Within r2SCAN+rVV10, Tl<sub>3</sub>AsS<sub>3</sub> (R3m) is found to have a hole mass (in the ab plane) of 1.3 m_e and a hole mass (along c) of 0.38 m_e.
Y<sub>2</sub>CrTiO<sub>6</sub> (P2<sub>1</sub>/c) was studied in r2SCAN+U, where its field gradient Vzz (Y) equals -7.23 ×10²¹ V/m², its field gradient's asymmetry (Y) equals 0.30, its field gradient Vzz (Cr) equals 1.14 ×10²¹ V/m², its field gradient's asymmetry (Cr) equals 0.67, its quadrupole coupling size (Cr) equals 4.15 MHz and its highest NQR line (Cr) equals 2.22 MHz.